[HSE06+D3] BClBrI (P21/m): lowest ω_opt(Γ) (< 0 if imaginary) = 13.74 cm⁻¹
[vdW-DF-C09] PtSBr2 (P21/m), +2% biaxial strain in the (100) plane: lowest ω_opt(Γ) (< 0 if imaginary) = 55.45 cm⁻¹
[HSE06] CdCl6Cs2Sr (Fm-3m): lowest ω_opt(Γ) (< 0 if imaginary) = -28.67 cm⁻¹
[PBEsol] rhombohedral Ca3O5Si (R3m), ε_biax = -3.6% in the (10-10) plane: lowest ω_opt(Γ) (< 0 if imaginary) = 26.45 cm⁻¹
[PBE0+SOC] Li2SiTeO6 (R3): lowest ω_opt(Γ) (< 0 if imaginary) = 217.7 cm⁻¹
[r²SCAN] Al6Co4NbTa (I4/mmm), ε_biax = +1% in the (100) plane: lowest ω_opt(Γ) (< 0 if imaginary) = 114.7 cm⁻¹
[CHGNet 0.3.0 (machine-learned potential)] IrN2 (P2_1/c), (010) plane strained biaxially by +2.4%, remaining dimensions unchanged (remark: doubtful): lowest ω_opt(Γ) (< 0 if imaginary) = 67.95 cm⁻¹
[SG4] GaIn5P4Sb2 (C222), ε = +1% along [010], all other strain components zero: lowest ω_opt(Γ) (< 0 if imaginary) = 40.33 cm⁻¹
[r²SCAN+D3(BJ)] H3LiMg (R3c): lowest ω_opt(Γ) (< 0 if imaginary) = 210.4 cm⁻¹, average electronic part of the relative permittivity = 3.629, long-wavelength refractive index n∞ averaged over polarisation directions = 1.905, double refraction (ne − no) = 0.011
[rVV10] In2Se4Zn (R3m): lowest ω_opt(Γ) (< 0 if imaginary) = 22.91 cm⁻¹
[MACE-MPA-0 (machine-learned potential)] Mn2CoIn (P4mm): lowest ω_opt(Γ) (< 0 if imaginary) = 112.4 cm⁻¹
[PBEsol] NiPd2V (P4/mmm), with the lattice vectors of VPd2Au: lowest ω_opt(Γ) (< 0 if imaginary) = 80.33 cm⁻¹
[optPBE-vdW] WAlS4 (Cmmm), +3.6% shear strain between [100] and [001]: lowest ω_opt(Γ) (< 0 if imaginary) = -142.5 cm⁻¹
[optPBE-vdW] ZrPd3 (Pm-3m), on the lattice of TiPd3: lowest ω_opt(Γ) (< 0 if imaginary) = 156.9 cm⁻¹
[r²SCAN] CuGeS4Y (I-4) (remark: doubtful: it relaxed to a cell whose proportions differ from the given one's by over 8%): lowest ω_opt(Γ) (< 0 if imaginary) = 59.42 cm⁻¹, average electronic part of the relative permittivity = 6.766, long-wavelength refractive index n∞ averaged over polarisation directions = 2.601
[PBEsol] BaBiFSr (P4/nmm): lowest ω_opt(Γ) (< 0 if imaginary) = 32.61 cm⁻¹